{"compound": "Te2Se", "space_group": "R3m", "method": "r2SCAN and r2SCAN+rVV10", "remark": "signs depend on the cell's orientation", "electrons' part of the Pockels coefficient (r22) [pm/V]": -0.29, "electrons' part of the Pockels coefficient (r33) [pm/V]": -6.25, "electrons' part of the Pockels coefficient (r51) [pm/V]": -0.78, "electrons' part of the Pockels coefficient (r13) [pm/V]": -0.38}
{"compound": "CuCmOS", "space_group": "P4/nmm, tetragonal", "method": "r²SCAN", "nearest neighbours (Cm–O) [Å]": 2.30, "nearest neighbours (Cu–S) [Å]": 2.40}
{"compound": "CaFeZrNbO7", "space_group": "C2/c, monoclinic", "method": "HSE", "calculated band gap [eV]": 3.52}
{"compound": "ZrCuSiAs-type LaZnAsO", "method": "r²SCAN", "rms displacement at 298 K (O, c) [Å]": 0.096, "rms displacement at 298 K (O, perpendicular to c) [Å]": 0.079}
{"compound": "SbTe2", "space_group": "Cmce, orthorhombic", "method": "r2SCAN+rVV10", "mean Bader basin volume (Sb) [Å³]": 25.0, "mean Bader basin volume (Te) [Å³]": 34.7}
{"compound": "YMnSe3", "space_group": "Pnma, orthorhombic", "method": "r²SCAN", "site moments (Y) [μB]": 0.05, "site moments (Mn) [μB]": 3.93}
{"compound": "ordered Mg0.125Cd0.875Te", "space_group": "I-42m, tetragonal", "method": "vdW-DF", "calculated smallest direct gap [eV]": 1.008}
{"compound": "LaZn3Ti4O12", "space_group": "Im-3", "method": "r²SCAN", "mean field temperature [K]": 107, "Curie Weiss temperature [K]": 107}
{"compound": "Pb(111)/diamond-structured C(110)", "method": "r2SCAN+rVV10 with HSE06 band edges", "electron barrier [eV]": 4.00}
{"compound": "Mg5S4Te", "space_group": "I-4m2", "method": "GGA-PBEsol", "density [g/cm³]": 2.565, "mean distance to the nearest neighbour [Å]": 2.490, "lattice constant a [Å]": 4.134, "lattice constant c [Å]": 28.60, "mean distance from the Mg site to its 4 nearest neighbours [Å]": 2.517}
{"compound": "MnCoAs2(10-10) surface", "space_group": "P-3m1, trigonal", "method": "r²SCAN", "surface energy [J/m²]": 1.14}
{"compound": "K3LaY2Se6", "space_group": "C2/m, monoclinic", "method": "r2SCAN+rVV10", "energy above hull [meV/atom]": 6, "cohesive energy [eV/atom]": 4.72, "density [g/cm³]": 4.24}